1. CoV2F9 [C2]: r2SCAN+U modulus of the vanadium nuclear quadrupole coupling e²Qq/h 8.27 MHz, max. NQR freq. (V) 1.62 MHz
2. monoclinic MgIn<sub>2</sub>F<sub>4</sub> [C2/c]: r2SCAN modulus of the indium nuclear quadrupole coupling e²Qq/h 163 MHz, max. NQR freq. (In) 26.7 MHz